DFT results

Task: estimate the r2SCAN result for orthorhombic V-Pd-Pt compound VPd5Pt6 (space group Cmmm, orthorhombic).
Answer: mean interband ε2 from 800 to 2500 nm 87

Q: What does r2SCAN give for monoclinic LaRuSi2 (lanthanum ruthenium silicide) (space group P21/m, monoclinic)?
A: The mean interband ε2 from 800 to 2500 nm is 22.

Q: What does r2SCAN give for FeNiIr4Ga2 (space group P4/mmm)?
A: The mean interband ε2 from 800 to 2500 nm is 18.

Task: estimate the r2SCAN result for orthorhombic La-Y-Au compound LaYAu (space group Amm2, orthorhombic).
Answer: mean interband ε2 from 800 to 2500 nm 36

Task: estimate the r2SCAN+rVV10 result for monoclinic ZrTaSe4 (zirconium tantalum selenide) (space group P2/m, monoclinic).
Answer: mean interband ε2 from 800 to 2500 nm 6.0

Task: estimate the r2SCAN+rVV10 result for LaSnTe (space group P4/nmm).
Answer: mean interband ε2 from 800 to 2500 nm 9.5

Q: What does r2SCAN give for tetragonal LaRuAl4Ge2 (lanthanum ruthenium aluminum germanide) (space group P4/mmm, tetragonal)?
A: The mean interband ε2 from 800 to 2500 nm is 36.

Task: estimate the r2SCAN result for ScNiIr2B (space group P4/mmm).
Answer: mean interband ε2 from 800 to 2500 nm 29

Task: estimate the r2SCAN result for tetragonal La2ScPt3Ge4 (lanthanum scandium platinum germanide) (space group P-4m2, tetragonal).
Answer: mean interband ε2 from 800 to 2500 nm 25

Task: estimate the r2SCAN result for MgCoPd6 (space group P4/mmm).
Answer: mean interband ε2 from 800 to 2500 nm 43

Q: What does r2SCAN give for tetragonal Ca-La-Mg compound CaLaMg (space group P4/nmm, tetragonal)?
A: The mean interband ε2 from 800 to 2500 nm is 43.

Q: What does r2SCAN give for Mg8IrSn2 (space group Immm)?
A: The mean interband ε2 from 800 to 2500 nm is 22.

Task: estimate the r2SCAN result for orthorhombic Sc3PtC4 (scandium platinum carbide) (space group Immm, orthorhombic).
Answer: mean interband ε2 from 800 to 2500 nm 17

Task: estimate the r2SCAN result for tetragonal Ta-V-Au compound Ta2VAu2 (space group I4/mmm, tetragonal).
Answer: mean interband ε2 from 800 to 2500 nm 28

Q: What does r2SCAN give for tetragonal Ru-Sn compound RuSn4 (space group I4/mmm, tetragonal)?
A: The mean interband ε2 from 800 to 2500 nm is 26.

Task: estimate the r2SCAN result for tetragonal YCoRh2C (yttrium cobalt rhodium carbide) (space group P4/mmm, tetragonal).
Answer: mean interband ε2 from 800 to 2500 nm 31

Q: What does r2SCAN give for rhombohedral Ca-La-Pt compound CaLa3Pt8 (space group R3m, rhombohedral)?
A: The mean interband ε2 from 800 to 2500 nm is 41.

Q: What does r2SCAN+rVV10 give for monoclinic BiSb3Se2Y6 (space group C2/m, monoclinic)?
A: The mean interband ε2 from 800 to 2500 nm is 3.1.

Task: estimate the r2SCAN result for TaNb2Al2 (space group P4/mbm).
Answer: mean interband ε2 from 800 to 2500 nm 32

Task: estimate the r2SCAN result for tetragonal Y2TiPt3Ge4 (yttrium titanium platinum germanide) (space group P-4m2, tetragonal).
Answer: mean interband ε2 from 800 to 2500 nm 32

Q: What does r2SCAN give for tetragonal Mn-Rh-Ir compound MnRhIr2 (space group I4/mmm, tetragonal)?
A: The mean interband ε2 from 800 to 2500 nm is 65.

Task: estimate the r2SCAN result for Ag8Zn2Sn (space group C2/m).
Answer: mean interband ε2 from 800 to 2500 nm 38

Task: estimate the r2SCAN result for trigonal Ba-Ni-Sn compound Ba2NiSn6 (space group P-3m1, trigonal).
Answer: mean interband ε2 from 800 to 2500 nm 35

Q: What does r2SCAN+rVV10 give for monoclinic Na2AuSb2 (sodium gold antimonide) (space group C2/m, monoclinic)?
A: The mean interband ε2 from 800 to 2500 nm is 10.

Task: estimate the r2SCAN result for tetragonal Nb-Rh-Pd-Au compound NbRhPdAu (space group I-4m2, tetragonal).
Answer: mean interband ε2 from 800 to 2500 nm 23

Task: estimate the r2SCAN result for tetragonal Ba-La-Ru-In compound BaLaRuIn2 (space group P4/mmm, tetragonal).
Answer: mean interband ε2 from 800 to 2500 nm 13

Q: What does r2SCAN give for orthorhombic Ca-La-Pd compound Ca5LaPd6 (space group Cmmm, orthorhombic)?
A: The mean interband ε2 from 800 to 2500 nm is 37.

Task: estimate the r2SCAN result for tetragonal Ta5Ni4P4 (tantalum nickel phosphide) (space group I4/m, tetragonal).
Answer: mean interband ε2 from 800 to 2500 nm 40

Q: What does r2SCAN give for tetragonal Hf-Ti-Cu compound HfTiCu (space group P4/mmm, tetragonal)?
A: The mean interband ε2 from 800 to 2500 nm is 40.

Task: estimate the r2SCAN result for tetragonal Hf-Zr-Ru compound HfZrRu (space group I4mm, tetragonal).
Answer: mean interband ε2 from 800 to 2500 nm 30

Task: estimate the r2SCAN result for Zr3Cu4Sn4 (space group Immm).
Answer: mean interband ε2 from 800 to 2500 nm 23

Task: estimate the r2SCAN result for tetragonal Hf-Pd-Ga compound HfPd6Ga (space group P4/mmm, tetragonal).
Answer: mean interband ε2 from 800 to 2500 nm 24